Computed values

Ca2Ir3AuGe4 (P-4m2)
functional: DFT (r2SCAN)
states at the Fermi level per eV per atom of its element (Ca 3d): 0.39
states at the Fermi level per eV per atom of its element (Ir 5d): 0.69
states at the Fermi level per eV per atom of its element (Au 5d): 0.23
states at the Fermi level per eV per atom of its element (Ge 4s): 0.039
states at the Fermi level per eV per atom of its element (Ge 4p): 0.43

Y5AsSe5 (C2/m)
functional: r2SCAN+rVV10
states at the Fermi level per eV per atom of its element (Y 4d): 0.52
states at the Fermi level per eV per atom of its element (As 4s): 0.002
states at the Fermi level per eV per atom of its element (As 4p): 0.063
states at the Fermi level per eV per atom of its element (Se 4p): 0.052